DFT results

compound	space group	method	result
cubic Os2FeSn	Fm-3m, No. 225	DFT (LDA)	conventional cell volume (Z = 4) 228.6 Å³
Ra2La4CuPtO10	Cmmm	r²SCAN+U	unit cell volume 569.2 Å³; number of atoms in the cell 36
HfSi2N4	Imma	PET-MAD-S 1.6+D3(BJ) (machine-learned potential)	unit cell volume 276.7 Å³; number of formula units Z 4
Y8Sb3Te4	C2/m	r²SCAN+rVV10	unit cell volume (30 atoms) 905.7 Å³
ZrSi	P21/m	PET-MAD-S 1.6 (machine-learned potential)	unit-cell volume 70.77 Å³; number of formula units Z 2
orthorhombic LiHgPO4	Pnma, No. 62	SevenNet-0 (machine-learned potential)	cell volume 353.6 Å³; number of atoms in the cell 28
tetragonal RuIrCuAl	P4mm, No. 99	DFT (r2SCAN)	cell volume (Z = 1) 52.36 Å³
orthorhombic Ta2O5	Pbam, No. 55	DFT (LDA)	unit cell volume 233.0 Å³; number of formula units Z 2; volume per atom 16.64 Å³